First-principles data

Cs3F2Br (space group P-3m1) by DFT (r2SCAN) -> volume per atom 32.9 Å³ per atom
rhombohedral Ni$_{3}$(O$_{2}$)$_{4}$ (01$\bar{1}$2) surface (space group R$\bar{3}$), top layer a half layer of NiO$_{2}$, then O by DFT (r2SCAN) -> sphere-integrated magnetic moment of the topmost nickel atoms 0.59 μ_B
monoclinic C$_{12}$H$_{14}$O$_{4}$Zn (space group Cc) by r²SCAN+rVV10 -> elastic stiffness constant C$_{11}$ 53.8 GPa, elastic stiffness constant C$_{12}$ 17.6 GPa, elastic stiffness constant C$_{13}$ 29.3 GPa, elastic stiffness constant C$_{22}$ 22.0 GPa, elastic stiffness constant C$_{23}$ 11.7 GPa, elastic stiffness constant C$_{33}$ 38.9 GPa
6H-perovskite Ba$_{3}$CuRu$_{2}$O$_{9}$ (space group Cmcm) by DFT (r2SCAN) -> energy by which the lowest altermagnetic ordering is favored over its best non-AM competitor -28.6 meV per magnetic atom
tetragonal AuGaSe$_{2}$ (gold gallium selenide) (space group P4$_{2}$/m), (110) biaxial strain, ε = +2% by SCAN0 -> calculated smallest direct gap 4.649 eV
monoclinic Y-Pd-Sn compound YPd$_{4}$Sn (space group C2/m) by DFT (r2SCAN) -> absorption cross section per unit volume of a small sphere in water from 400 to 700 nm 20 μm²/μm³, absorption cross section per unit volume of a small sphere in water from 700 to 1350 nm 5.8 μm²/μm³
triclinic C$_{26}$H$_{36}$CoN$_{2}$O$_{14}$ (space group P$\bar{1}$) by r²SCAN+rVV10 -> electron density-of-states effective mass 14 m_0, conduction-band effective DOS at room temperature 1.3e+21 cm⁻³, splitting between the lowest CB and the next like-spin CB 0.43 eV, exchange splitting between the conduction band minima of the two spin channels 0.44 eV, m$_{h}$* (DOS) 15 m_0, effective valence band density of states (300 K) 1.5e+21 cm⁻³
hexagonal Sc$_{3}$FeAl$_{3}$Ge$_{2}$ (scandium iron aluminum germanide) (space group P$\bar{6}$2m) by r²SCAN with spin–orbit coupling -> m$_{orb}$(Sc) for M ∥ c -0.002 μ_B, orbital contribution to the Sc magnetic moment with spins oriented along the a axis 0.000 μ_B
tetragonal BeAl$_{2}$SiN$_{4}$ (space group I$\bar{4}$2m), Mn on the Al site, optimal growth conditions for forming the defect by r²SCAN with HSE06 band edges -> formation energy with the Fermi level at midgap 1.45 eV
hexagonal NaCuGa$_{2}$O$_{4}$ (sodium copper gallium oxide) (space group P$\bar{6}$m2) by hybrid DFT (HSE06) -> lowest q = 0 optical phonon frequency ν$_{opt}$ (minus sign if imaginary) -143.7 cm⁻¹
orthorhombic Sc$_{3}$Fe$_{2}$RhGe$_{3}$ (scandium iron rhodium germanide) (space group Amm2) by hybrid DFT (HSE06) -> calculated E$_{gap}$ 0.00 eV
tetragonal Y-Ag-Au compound Y$_{4}$Ag$_{3}$Au (space group P4/mmm) by DFT (r2SCAN) -> average partial charge on yttrium by Bader partitioning 1.63 e, average partial charge on silver by Bader partitioning -1.56 e, average partial charge on gold by Bader partitioning -1.85 e
K2YAcSe4 (space group P2/m) by r²SCAN with spin–orbit coupling -> split-off energy Δ$_{so}$ 0.36 eV, VB spin splitting 0.00 meV, k-linear spin-splitting coefficient of the valence band 0.00 eV Å, conduction band spin-splitting energy 0.00 meV, CB spin-splitting coefficient α 0.00 eV Å
tetragonal YTi$_{2}$N$_{3}$ (yttrium titanium nitride) (space group I4/mmm), 4.5 GPa by SevenNet-0 (machine-learned potential) -> volume per atom 11.2 Å³ per atom
Nb2Ru3In (space group P4/mmm) by DFT (r2SCAN) -> Nb 4d orbital occupancy per atom 4.0, centroid of the occupied Nb 4d PDOS (E$_{F}$ = 0) -3.62 eV, Ru 4d orbital occupancy per atom 7.3, centroid of the occupied Ru 4d PDOS (E$_{F}$ = 0) -3.20 eV, In 5s orbital occupancy per atom 1.0, centroid of the occupied In 5s PDOS (E$_{F}$ = 0) -7.18 eV
MoP(10$\bar{1}$1) [P$\bar{6}$m2]/Al$_{5}$C$_{3}$N(0001) [P6$_{3}$/mmc] interface by r²SCAN+rVV10 -> closest atomic contact across the interface 2.35 Å, interface dipole Δ 1.03 eV